Computed values

crystal & symmetry & theory & result \\
\hline
Hf2Ir4InSn intermetallic & P4/mmm & GGA-PBEsol & unit cell volume (8 atoms) 133.0 Å³ \\
Hf2MoRu intermetallic & P4/mmm & r²SCAN & volume of the unit cell 69.40 Å³; number of atoms in the cell 4 \\
TlGeP & P3m1 & GGA-PBEsol & cell volume V 154.1 Å³; number of formula units Z 2 \\
Au2InAlTe4 (gold indium aluminum telluride) & I-42m & HSE & unit cell volume 504.6 Å³; number of atoms in the cell 16; volume per atom 31.53 Å³ \\
Sr5Ge2N6 & C2/c & r²SCAN & unit-cell volume (52 atoms) 908.4 Å³; volume per atom 17.47 Å³ \\
Ca3Ag4Si3 (calcium silver silicide) & Cmcm & r²SCAN & conventional cell volume 3240 Å³; number of formula units Z 16; volume per atom 20.25 Å³ \\
bcc potassium & - & GGA-PBE & conventional cell volume 144.0 Å³; number of atoms in the cell 2 \\
MoSiO5 & P4/nmm & r²SCAN & volume of the unit cell 172.2 Å³; number of atoms in the cell 14 \\
t-hafnium oxide & - & PBEsol+U & unit cell volume (6 atoms) 65.38 Å³ \\
AgCrF5 (silver chromium fluoride) & P2/m & r2SCAN+U & unit cell volume (Z = 1) 98.56 Å³ \\
HfZr3Zn2N2 (hafnium zirconium zinc nitride) & Cm & GGA-PBEsol & volume of the unit cell 248.6 Å³; number of formula units Z 2 \\
LiOH (lithium hydroxide) & P4/nmm & r2SCAN+D3(BJ) & cell volume 50.01 Å³; number of formula units Z 2 \\
rock-salt CaO & Fm-3m & PBE+D3 & unit cell volume (8 atoms) 109.4 Å³; volume per atom 13.68 Å³ \\
NaBeP (sodium beryllium phosphide) & P4/nmm & GGA-PBEsol & cell volume 93.20 Å³; number of atoms in the cell 6 \\
LuAlO3 (LuAP) & Imma & GGA-PBEsol & volume of the unit cell (20 atoms) 199.8 Å³ \\
Sr3MgTa2O9 (strontium magnesium tantalate) & P-3m1 & r²SCAN & conventional cell volume 192.6 Å³; number of formula units Z 1 \\
NaCoF3 (sodium cobalt fluoride) & Cmcm & r2SCAN+U & volume of the unit cell 228.0 Å³; number of formula units Z 4; volume per atom 11.40 Å³ \\
monoclinic zirconia & P21/c & rigid-ion Morse (force field) & unit cell volume 141.6 Å³; number of formula units Z 4; volume per atom 11.80 Å³ \\
Rb2LiIrBr6 (rubidium lithium iridium bromide) & P-3m1 & GGA-PBEsol & cell volume (10 atoms) 295.7 Å³ \\
K2C3O7 & P1 & r²SCAN & unit cell volume (Z = 1) 174.4 Å³; volume per atom 14.53 Å³ \\
CuPdSn intermetallic & I4/mmm & PET-OMat-S (machine-learned potential) & cell volume 205.7 Å³; number of atoms in the cell 12 \\
MoReS4 & C2/m & LDA & volume of the conventional unit cell (24 atoms) 397.5 Å³ \\
LiAuH2 (lithium gold hydride) & R-3m & PBEsol0 & unit cell volume (hexagonal axes) 123.1 Å³; number of atoms in the cell 12 \\
SnPtTe4 (tin platinum telluride) & P2/m & GGA-PBEsol & cell volume V 164.1 Å³; number of formula units Z 1 \\